TaAlB4 [P6/mmm, hexagonal] by r²SCAN → spin polarisation of the current, negative for the minority spin 0.00 %, lowest plasma frequency of any direction 4.29 eV, highest plasma frequency of any direction 5.20 eV, resistivity times mean free path 18.0 10⁻¹⁶ Ω m², resistivity times mean free path, along the best axis 16.3 10⁻¹⁶ Ω m², resistivity times mean free path, along the worst axis 22.7 10⁻¹⁶ Ω m²
Au5Zn4Al [P4/mmm, tetragonal] by r²SCAN → spin polarisation of the current, negative for the minority spin 0.00 %, lowest plasma frequency of any direction 8.00 eV, highest plasma frequency of any direction 8.33 eV, resistivity times mean free path 10.3 10⁻¹⁶ Ω m², resistivity times mean free path, along the best axis 10.0 10⁻¹⁶ Ω m², resistivity times mean free path, along the worst axis 10.9 10⁻¹⁶ Ω m²